Compound	Symmetry	Theory	Remark	Magnetic moment per formula unit [μB]
orthorhombic CoGdSi$_{3}$	#42	r²SCAN	another spin order may be lower	6.95